Calculated properties

| crystal | space group | theory | result |
|---|---|---|---|
| Ti2FeNi9 | P4/mmm | r²SCAN | ρλ figure of merit along the worst transport axis 38.5 ×10⁻¹⁶ Ω m²; charge-current spin polarization Pj 1 % |
| intermetallic Sc6Mn2Ga | Immm, #71 | r²SCAN | ρλ figure of merit along the worst transport axis 48.4 ×10⁻¹⁶ Ω m²; charge-current spin polarization Pj 23 % |
| Ba2Au6Ga | P-3m1 | r²SCAN | ρλ figure of merit along the worst transport axis 22.5 ×10⁻¹⁶ Ω m² |
| intermetallic Mg6AuGa2 | Immm, #71 | r²SCAN | ρλ figure of merit along the worst transport axis 19.5 ×10⁻¹⁶ Ω m² |
| Mn2Co5SiB2 | P4/mbm, #127 | r²SCAN | ρλ figure of merit along the worst transport axis 28.3 ×10⁻¹⁶ Ω m²; charge-current spin polarization Pj 51 % |
| VFeSi (vanadium iron silicide) | Pnma, #62 | r²SCAN | ρλ figure of merit along the worst transport axis 33.3 ×10⁻¹⁶ Ω m² |
| intermetallic SrPdCuGa2 | P4/nmm, #129 | r²SCAN | ρλ figure of merit along the worst transport axis 23.4 ×10⁻¹⁶ Ω m² |
| intermetallic ScAgGa4 | Immm, #71 | r²SCAN | ρλ figure of merit along the worst transport axis 17.8 ×10⁻¹⁶ Ω m² |